First-principles data

When Nb2Mo5 (I4/mmm) is calculated with HSE12s, the computed band gap E_g is 0.00 eV.
We ran evGW0@r2SCAN on a sheet of gray As (R-3m) (2 layers) and found that its computed band gap E_g is 2.09 eV. Experimentally, bulk As (grey amorphous) has a band gap of 1.2 eV (300 K).
We ran HSE03 on Zn3CdO2S2 (C2) (+2% biaxial strain in the (001) plane) and found that its computed band gap E_g is 1.85 eV.
We ran HSE06 on the (100) surface plane of Y5AsSb4 (I4/mmm) (8.6 Å thin film) and found that its computed band gap E_g is 0.00 eV.
When C16H18ClNO2 (P2_1) is calculated with HSE06, the computed band gap E_g is 5.25 eV.
When Rb4PbMg3F12 (Im-3m) is calculated with HSE06, the computed band gap E_g is 7.04 eV.
We ran AM05 on MoTa2W3 (P2/m) and found that its computed band gap E_g is 0.00 eV.
When CsAg2CdF5 (Immm) is calculated with r2SCAN, the computed band gap E_g is 1.75 eV.
We ran r2SCAN on CdMgTiSe4 (I-4) and found that its computed band gap E_g is 1.42 eV.
When C6Al2Cl10N2S4 (P-1) (at 0.5 GPa) is calculated with HSE06+D3(BJ), the computed band gap E_g is 1.48 eV.
We ran HSE06 on Pb5Ge2S5Se2 (R3m) (lattice parameters set to Pb5Sn2S5Se2 values) and found that its computed band gap E_g is 1.03 eV.
We ran PBEsol+D3(BJ) on Ca2SnO4 (calcium orthostannate) (Pbam) (+3% biaxial strain parallel to (100), zero out-of-plane strain) and found that its computed band gap E_g is 2.48 eV. Measurements on unstrained Ca2SnO4 (Pbam) find a band gap of 5.05 eV.
We ran HSE06 on RbTlFeBr4 (P2_1) and found that its computed band gap E_g is 3.42 eV.
When ScRhAu2 (I-4m2) is calculated with HSE06, the computed band gap E_g is 0.00 eV.
We ran HSE06 on Ga2AlNAs2 (Cm) (remark: doubtful) and found that its computed band gap E_g is 0.20 eV.
When β-strontium orthosilicate is calculated with HSE06, the computed band gap E_g is 6.34 eV.